[lab-measured] CeMg3 (heavy fermion, from C/T fit): Sommerfeld coefficient = 370 mJ/(mol K²)
[lab-measured] NbNi2Al (Fm-3m, Heusler): Sommerfeld coefficient = 8 mJ/(mol K²)
[lab-measured] UBe13 (Fm-3c, NaZn13 type): Sommerfeld coefficient = 900 mJ/(mol K²)
[lab-measured] TaC0.95 (Fm-3m, B1): Sommerfeld coefficient = 2.87 mJ/(mol K²)
[lab-measured] Cu: Sommerfeld coefficient = 0.6904 mJ/(mol K²)
[lab-measured] RbOs2O6 (β-pyrochlore, approximate): Sommerfeld coefficient = 39.96 mJ/(mol K²)
[lab-measured] Pb (Fm-3m, fcc): Sommerfeld coefficient = 3 mJ/(mol K²)
[lab-measured] Nb0.9848O0.0152: Sommerfeld coefficient = 6.86 mJ/(mol K²)
[lab-measured] Cs (bcc): Sommerfeld coefficient = 3.2 mJ/(mol K²)
[lab-measured] Pb (normal state, 99.99% pure): Sommerfeld coefficient = 3.13 mJ/(mol K²)
[lab-measured] NpOs2 (Laves phase): Sommerfeld coefficient = 204.9 mJ/(mol K²)
[lab-measured] Sc (zero field, at 0 K): Sommerfeld coefficient = 10.33 mJ/(mol K²)
[lab-measured] YbCo2Zn20 (Fd-3m, CeCr2Al20 type, approximate value, heavy-fermion, low-temperature limit): Sommerfeld coefficient = 8050 mJ/(mol K²)
[lab-measured] UIr4Al15 (extrapolated from below the ordering temperature): Sommerfeld coefficient = 86 mJ/(mol K²)
[lab-measured] Ca (low-temperature linear term, rough value): Sommerfeld coefficient = 2.72 mJ/(mol K²)
[lab-measured] W0.75Re0.25 (Im-3m, A2 (bcc)): Sommerfeld coefficient = 2.3 mJ/(mol K²)